First-principles data

When Mg5Pt3 (Cmmm) is calculated with optPBE-vdW, the cell volume (16 atoms) is 271.9 Å³.
When 2H-TaSe2 (P63/mmc) is calculated with rev-vdW-DF2, the volume of the unit cell (Z = 2) is 133.6 Å³.
When Ti2Nb2N3 (C2/m) is calculated with DFT-r2SCAN, the cell volume is 157.8 Å³ and the number of atoms in the cell is 14.
We ran DFT-PBE on Ca3Co3Cu5Sn4 (Cc) and found that its cell volume V is 1092 Å³ and its number of atoms in the cell is 60.